Simulation summary

Calculations on B2Si3GeP2 in C2 with WC yield an enthalpy of mixing ΔH_mix from the I-42d end members BSi2P and BGe2P of 1.141 meV/atom.